First-principles data

* La6Ge3S14 (P3): r²SCAN elastic constant C15 0.2 GPa
* C11H12Cl2 (P-1, no. 2): r2SCAN+rVV10 elastic constant C45 0.8 GPa, elastic constant C46 -0.6 GPa, elastic constant C56 -0.5 GPa
* K2Na(CO3)(HCO3)·2H2O (Pnma, no. 62): r2SCAN+rVV10 elastic constant C11 38.3 GPa, elastic constant C12 16.4 GPa, elastic constant C13 14.3 GPa, elastic constant C22 55.2 GPa, elastic constant C23 18.1 GPa, elastic constant C33 38.3 GPa
* Y3Co3Zn (Cmcm, no. 63): r²SCAN elastic constant C11 146 GPa, elastic constant C12 56.9 GPa, elastic constant C13 57.6 GPa, elastic constant C22 111 GPa, elastic constant C23 71.7 GPa, elastic constant C33 123 GPa
* Sr3InAs3 (Pnma, no. 62): r2SCAN+rVV10 elastic constant C44 31.6 GPa, elastic constant C55 27.7 GPa, elastic constant C66 27.6 GPa
* ordered Rb0.5Li0.5F (C2/c, no. 15): r²SCAN elastic constant C46 0.4 GPa
* C26H46O4 (P-1, no. 2): r2SCAN+rVV10 elastic constant C45 -2.5 GPa, elastic constant C46 -0.5 GPa, elastic constant C56 -0.6 GPa
* LaAs2P3 (P21/m, no. 11): r²SCAN elastic constant C46 -7.5 GPa
* La4SiTe2Se (P2/m, no. 10): r2SCAN+rVV10 elastic constant C11 104 GPa, elastic constant C12 32.0 GPa, elastic constant C13 48.5 GPa, elastic constant C22 107 GPa, elastic constant C23 49.3 GPa, elastic constant C33 92.4 GPa
* C6H8ClCuN2 (C2/c, no. 15): r2SCAN+rVV10 elastic constant C46 2.0 GPa
* Mn5Al (C2/m, no. 12): r²SCAN elastic constant C46 19.2 GPa
* Zn2FeTeO6 (P1, no. 1): r2SCAN+U elastic constant C24 -5.6 GPa, elastic constant C25 8.2 GPa, elastic constant C26 4.9 GPa, elastic constant C34 -1.7 GPa, elastic constant C35 10.4 GPa, elastic constant C36 -1.3 GPa
* CaAuIn5 (P4/mmm, no. 123): r²SCAN elastic constant C11 87.0 GPa, elastic constant C12 28.6 GPa, elastic constant C13 41.4 GPa, elastic constant C33 77.7 GPa, elastic constant C44 8.7 GPa, elastic constant C66 18.7 GPa
* C8H6EuNO8 (P-1, no. 2): r2SCAN+rVV10 elastic constant C45 2.0 GPa, elastic constant C46 1.2 GPa, elastic constant C56 3.4 GPa
* Ti2NbZn3 (P4/mmm, no. 123): r²SCAN elastic constant C11 224 GPa, elastic constant C12 63.4 GPa, elastic constant C13 102 GPa, elastic constant C33 176 GPa, elastic constant C44 117 GPa, elastic constant C66 44.8 GPa
* Mg3Pt2Ga4 (C2/m): r²SCAN elastic constant C44 31.2 GPa, elastic constant C55 73.4 GPa, elastic constant C66 41.1 GPa, elastic constant C15 -18.1 GPa, elastic constant C25 -22.8 GPa, elastic constant C35 -1.0 GPa
* Mn2Sb3O5I3 (P-1): r2SCAN+U+rVV10 elastic constant C24 2.2 GPa, elastic constant C25 0.1 GPa, elastic constant C26 0.5 GPa, elastic constant C34 5.7 GPa, elastic constant C35 -3.6 GPa, elastic constant C36 3.5 GPa
* La3Rh3Zn (Cmcm, no. 63): r²SCAN elastic constant C11 119 GPa, elastic constant C12 79.7 GPa, elastic constant C13 76.4 GPa, elastic constant C22 88.3 GPa, elastic constant C23 79.4 GPa, elastic constant C33 105 GPa
* CaAu2F12 (C2): r2SCAN+rVV10 elastic constant C11 26.8 GPa, elastic constant C12 14.5 GPa, elastic constant C13 16.0 GPa, elastic constant C22 28.4 GPa, elastic constant C23 13.6 GPa, elastic constant C33 39.6 GPa
* LaAg3P2S8 (C2/c, no. 15): r²SCAN elastic constant C46 -6.2 GPa
* Ti2V3Al3 (Pmmm, no. 47): r²SCAN elastic constant C11 132 GPa, elastic constant C12 115 GPa, elastic constant C13 79.7 GPa, elastic constant C22 205 GPa, elastic constant C23 73.0 GPa, elastic constant C33 222 GPa
* Y2PdSi (Amm2): r²SCAN elastic constant C44 28.9 GPa, elastic constant C55 58.6 GPa, elastic constant C66 56.0 GPa
* PdB2S4O16 (P-1): r2SCAN+rVV10 elastic constant C44 54.8 GPa, elastic constant C55 18.3 GPa, elastic constant C66 8.1 GPa, elastic constant C14 -4.0 GPa, elastic constant C15 -3.6 GPa, elastic constant C16 -2.8 GPa
* Sr2BiNiO6 (P21/c, no. 14): r2SCAN+U elastic constant C11 198 GPa, elastic constant C12 93.8 GPa, elastic constant C13 103 GPa, elastic constant C22 213 GPa, elastic constant C23 86.9 GPa, elastic constant C33 154 GPa